HSE gives F18K2Nb6Sr (No. 148) a theoretical band gap Eg of 2.22 eV.
HSE gives ordered AlSeBr0.5Cl0.5 (No. 8) a theoretical band gap Eg of 4.11 eV.
HSE predicts that GaIr3Ti2 (No. 123) has a theoretical band gap Eg of 0.00 eV.
r²SCAN predicts that Pd6Sb2Si (No. 189) has a theoretical band gap Eg of 0.00 eV.
r²SCAN predicts that L12 VNi3 (Pm-3m) has a theoretical band gap Eg of 0.00 eV.
HSEsol predicts that IrN2 (P21/c) (-0.75% biaxial strain in the (100) plane) has a theoretical band gap Eg of 1.07 eV.
mBEEF gives BSe (No. 166) (+0.8% biaxial strain in the (0001) plane) a theoretical band gap Eg of 2.26 eV.
r²SCAN+rVV10 predicts that SbSn (No. 164) has a theoretical band gap Eg of 0.00 eV. Measurements on SbSn (phase not stated) find a band gap of 0 eV (a metal, no gap).
HSE predicts that Sr2Sc2O5 (P4/mmm) (on the lattice of Ba2Sc2O5) has a theoretical band gap Eg of 3.38 eV.
HSE gives Cu8SnGe (P422) (+0.5% uniaxial strain along [110]) a theoretical band gap Eg of 0.00 eV.
HSE03 predicts that CuGa6La (No. 123) has a theoretical band gap Eg of 0.00 eV.
HSE gives Ti2Cu3Ag (P-6m2) a theoretical band gap Eg of 0.00 eV.